DFT results

Boltzmann equation in r²SCAN+rVV10 run on beta-HgS, temperature: 300 finished: mean phonon Γ/ω at 300 K (r2SCAN BTE) = 15.29 %
Boltzmann equation in r²SCAN+rVV10 run on ordered In0.5Al0.5O in Pna21, #33, temperature: 300 finished: mean phonon Γ/ω at 300 K (r2SCAN BTE) = 11.35 %